## Al4Se3S3 (P1)
PBE0 results
polycrystalline transverse sound velocity: 2.693 km s⁻¹
θ_D from the mean sound velocity: 308.5 K

## Sc3PTe (P2_1/m)
r²SCAN results
elastic constant C46: 0.9 GPa

## NaMg2V3O10 (P-1)
r²SCAN results
elastic constant C45: 0.1 GPa
elastic constant C46: -3.2 GPa
elastic constant C56: -1.1 GPa

## Sn2TeSe3 (Pmn2_1)
r2SCAN+rVV10 results
interband transition threshold: 0.51 eV
total solar absorptance of an opaque surface: 64 %
T_lum (film thickness 10 nm): 40 %
width of the photon-energy range with hyperbolic dispersion: 0.00 eV
average interband contribution to Im(ε) in the 800–2500 nm range: 2.6

## Ba2AgZn4Ga3 (P-4m2)
r²SCAN results
lightness (L*): 81
CIE 1976 a* coordinate: 0.00
b* value: 5
C*_ab: 5

## Ni4Rh4Ga (I4/mmm)
r²SCAN results
total magnetic moment per atom: 0.48 μB per atom

## Pt2AuPb4 (R-3m)
r2SCAN, harmonic results
ω_max (r2SCAN): 140 cm^-1
min. cell-doubling phonon freq. (r2SCAN, imaginary as negative): 19 cm^-1
ratio of upper to lower edge energy of the lowest-energy phonon gap with the r2SCAN meta-GGA (taken as 1 if gapless): 1.07
r2SCAN rms vibrational amplitude of Pt per Cartesian direction at 0 K: 0.03599 Å
average force constant of the Pt atoms from the r2SCAN meta-GGA: 92 N/m
r2SCAN rms vibrational amplitude of Pt per Cartesian direction at 298 K: 0.108 Å

## C9H4ClN3S2 (P2_1/c)
HSE06+D3 results
mass density: 1.674 g/cm^3
average distance from each atom to its closest neighbor: 1.282 Å
a: 4.619 Å
lattice parameter b: 20.56 Å
c: 10.61 Å
angle β between the conventional lattice vectors a and c: 92.44 degrees

## CsHoS2 (P6_3/mmc)
r2SCAN+rVV10 results
hole eff. mass (ab plane): 0.84 m0
hole eff. mass (c direction): 11 m0

## Ca3MoO6 (R-3)
r²SCAN results
hole eff. mass (ab plane): 4.8 m0
hole eff. mass (c direction): 6.8 m0

## TiNb2Ge (Cmcm)
r²SCAN results
ε_2^inter(3 eV): 16
ε_2^inter(5 eV): 12

## BaNbSbO6 (P-31c), at 300 K
r²SCAN results
lattice component of thermal conductivity (κ_l): 3.8 W m-1 K-1
lattice thermal conductivity without isotope scattering: 3.8 W m-1 K-1
polycrystalline lattice thermal conductivity (100 nm grain size): 3.1 W m-1 K-1
thermal diffusivity due to phonons: 1.9 mm²/s
volumetric specific heat at constant volume: 2.00 MJ/(m³ K)
heat-capacity-weighted anharmonic phonon linewidth as a percentage of frequency: 2.1

## MnAlSiO5 (Pnnm)
r2SCAN+U results
calculated band-gap energy: 2.29 eV

## Ta4NiP (P4/mcc)
r²SCAN results
Ta 5d projected DOS at the Fermi level (states/eV per Ta atom): 0.73
Ni 3d projected DOS at the Fermi level (states/eV per Ni atom): 0.49
P 3p projected DOS at the Fermi level (states/eV per P atom): 0.073

## Cd3SeTe2 (Cc), (010)-oriented surface, film 6.7 angstroms in thickness
SOGGA results
CBM depth below vacuum: 3.86 eV

## YPtGe2 (Immm)
r²SCAN results
ρλ figure of merit along the worst transport axis: 44.5 ×10⁻¹⁶ Ω m²